## CuCo2(PO4)2 (space group P-1, No. 2)
r²SCAN+U and HSE06 results
ε(0): 7